Computed values

Formula & Space group & Method & Result \\
\hline
F2 Rb1 & I4/mmm & r2SCAN+D4 & unit-cell volume (6 atoms) 110.8 Å³; volume per atom 18.47 Å³ \\
Al5 Bi2 Sb3 & R3m & PBE & unit-cell volume (hexagonal axes, Z = 3) 941.9 Å³ \\